Q: What does PBEsol+SOC give for Fe2MnPd (space group Cmmm, No. 65) (remark: not the ground state)?
A: The near-Fermi-level density of states (DOS, window half-width ≈ 0.2 eV) is 1.470 states/eV per atom, the maximum local spin moment is 2.671 μ_B and the maximum absolute site-resolved orbital moment m_orb is 0.056 μ_B.

Q: What does LDA give for Ti3RuAl2 (space group P4/mmm, No. 123)?
A: The near-Fermi-level density of states (DOS, window half-width ≈ 0.2 eV) is 1.083 states/eV per atom.

Q: What does optB88-vdW give for W2Pt3 (space group I4/mmm, No. 139)?
A: The near-Fermi-level density of states (DOS, window half-width ≈ 0.2 eV) is 0.821 states/eV per atom.

Q: What does MS-PBEl give for Zn2GaMg (space group Pmma, No. 51) (-1% [001] uniaxial strain)?
A: The near-Fermi-level density of states (DOS, window half-width ≈ 0.2 eV) is 0.302 states/eV per atom.

Task: estimate the r2SCAN+SOC result for Mo2Si3C5 (space group R3m) (+2% biaxial strain in the (0001) plane).
Answer: near-Fermi-level density of states (DOS, window half-width ≈ 0.2 eV) 0.333 states/eV per atom, strain energy 12.34 meV/atom and average in-plane stress (σ_xx + σ_yy)/2 (tensile > 0) 8.613 GPa

Q: What does optB88-vdW give for Nb3Pd2 (space group I4/mmm, No. 139) (+3% (001) biaxial strain)?
A: The near-Fermi-level density of states (DOS, window half-width ≈ 0.2 eV) is 0.905 states/eV per atom.

Task: estimate the r2SCAN result for NbMoN (space group Pmn21).
Answer: near-Fermi-level density of states (DOS, window half-width ≈ 0.2 eV) 0.656 states/eV per atom, intraband plasma frequency ω_p (isotropic average) 4.865 eV and bulk resistivity × MFP, directional mean 9.435 10⁻¹⁶ Ω m²

Q: What does vdW-DF2 give for ScNiGa2 (001) (space group Cmcm, No. 63) (9.6 Å slab)?
A: The near-Fermi-level density of states (DOS, window half-width ≈ 0.2 eV) is 0.643 states/eV per atom.

Q: What does PBEsol give for InZn (space group Pmmn, No. 59)?
A: The near-Fermi-level density of states (DOS, window half-width ≈ 0.2 eV) is 0.343 states/eV per atom, the intraband plasma frequency ω_p (isotropic average) is 10.24 eV and the bulk resistivity × MFP, directional mean is 7.266 10⁻¹⁶ Ω m².

Q: What does PBEsol give for RhAuIn4 (space group P4/mmm, No. 123)?
A: The near-Fermi-level density of states (DOS, window half-width ≈ 0.2 eV) is 0.448 states/eV per atom.

Q: What does WC give for TaAu2 (space group Cmmm, No. 65)?
A: The near-Fermi-level density of states (DOS, window half-width ≈ 0.2 eV) is 1.009 states/eV per atom.

Q: What does HSEsol give for Pt4MgGa5 (space group Cm, No. 8) (-1% [001] uniaxial strain)?
A: The near-Fermi-level density of states (DOS, window half-width ≈ 0.2 eV) is 0.208 states/eV per atom, the strain energy is 0.772 meV/atom and the tension-positive uniaxial stress is -1.522 GPa.